Computed values

Crystal	Space group	Case	Method	Remark	net magnetization [μ_B/atom]
tetragonal HfFeCoSi₂	I-4m2, No. 119	-	r2SCAN	-	0.00
orthorhombic CuSiO₃	Pmma, No. 51	+3% [010] uniaxial strain, lateral dimensions fixed	LDA+U	not the ground state	0.20
WPt	P2/m	-	PBEsol	-	0.00
orthorhombic CaSc₂O₄	Pnma, No. 62	-	r2SCAN+rVV10	-	0.00
tetragonal Sc₃Mn₂Ag	P4/mmm, No. 123	-	rev-vdW-DF2	-	0.50
KCu2H3S2O10	C2/m	-	r2SCAN	-	0.00
LaRu2B2	Fddd	-	r2SCAN+rVV10	-	0.00
rhombohedral PrAlH₆	R-3m, No. 166	(11-20) face, 9.4 Å thick layer	HSE06	-	0.25
rhombohedral Na₂Zn₃ScF₁₂	R-3m, No. 166	-	r2SCAN	-	0.03
NiIr2O6	P321	-	r2SCAN+U	-	0.19
orthorhombic Fe₆MnPdB₄	Amm2, No. 38	-	r2SCAN+rVV10	-	1.42
Co3Ga2Sn2	C2/m	-	HSE06	-	0.37
rhombohedral MgNiSn₂O₆	R3, No. 146	-	optB86b-vdW	-	0.20
corundum-type V2O3	R-3c	at 6 GPa	HSE06	-	0.80
B2 YRh	Pm-3m	-	PBE+D3	-	0.00
monoclinic Ba₃SrIr	Cc, No. 9	-	r2SCAN+rVV10	-	0.05